DFT results

monoclinic manganese phosphorus trisulfide (C2/m)
functional: r²SCAN+rVV10
magnetic moment per formula unit: 0.00 μB